Calculated properties

AlKRb2As2 (Ibam) by r2SCAN+rVV10 -> energy above the hull (EAH) 0.0 meV per atom, E_coh 2.74 eV per atom, density 3.35 g/cc
Ba2GaSnAs (P21/m), (001) surface, ending in Ba over Sn by r2SCAN+rVV10 -> Δz of surface Ba (positive away from the slab center) -0.18 Å
V3BaO8 (C2/m) by PET-OMat-S (machine-learned potential) -> volume per atom 16.0 Å^3/atom
FrCuCm2S4 (Cmcm) by r2SCAN+rVV10 -> calculated Eg (direct) 1.25 eV, calculated E_gap with SO coupling 1.21 eV
Cu2ScYO4 (P-3m1) by HSE06 hybrid DFT -> calculated Eg 3.77 eV
KMn2SnBr8 (P-3) by r2SCAN+U+rVV10 -> local magnetic moment on Mn 4.33 μB, local magnetic moment on Sn -0.20 μB
a-Mo47Ti20N33 by r2SCAN meta-GGA (remark: a learned potential made the glass) -> harmonic specific heat at 500 K 0.389 J/g·K, harmonic specific heat at 600 K 0.398 J/g·K
ULi6Se6 (R-3m) by r2SCAN+rVV10 shifted to the HSE06 gap -> long-wavelength limit of the optical refractive index n∞ 2.30, high-frequency dielectric constant 5.30, refractive index at 589 nm 2.71, Δn(λ → ∞) 0.006, birefringence at 589 nm 0.083, absorption threshold for vertical transitions at α = 1 μm⁻¹ 1.97 eV
Sr2PO3N (Pnma), (101)-oriented surface, outermost layer 2 O, subsurface Sr by r2SCAN meta-GGA -> occupied surface-state level above the bulk VBM 0.34 eV, depth of empty surface states below the conduction band minimum 1.68 eV, isotropic part of the surface stress tensor (positive for tension) 1.0 N/m
Sc2SrO4 (Fd-3m) by HSE06 hybrid DFT -> calculated Eg (direct) 5.73 eV
K3NaTh2O6 (C2/c) by r2SCAN meta-GGA -> root-mean-square displacement of thorium atoms along a at 298 K 0.071 Å, √⟨u_b²⟩ of Th at 298 K 0.072 Å, 298 K rms displacement ⟨u_c²⟩^(1/2) of thorium atoms 0.085 Å, root-mean-square displacement of oxygen atoms along a at 298 K 0.102 Å, √⟨u_b²⟩ of O at 298 K 0.102 Å, 298 K rms displacement ⟨u_c²⟩^(1/2) of oxygen atoms 0.100 Å
AgB4O6F (C2) by HSE06 hybrid DFT -> calculated Eg 5.51 eV